First-principles data

Within r2SCAN, C15 Pt2La (Fd-3m) is found to have a volume of the unit cell (Z = 8) of 478.9 Å³.

Within HISS, Cu$_5$AgSi (P4/mmm) (remark: doubtful: it relaxed to a cell whose proportions differ from the given one's by over 8%) is found to have a unit cell volume of 96.64 Å³, a number of atoms in the cell of 7 and a volume per atom of 13.81 Å³.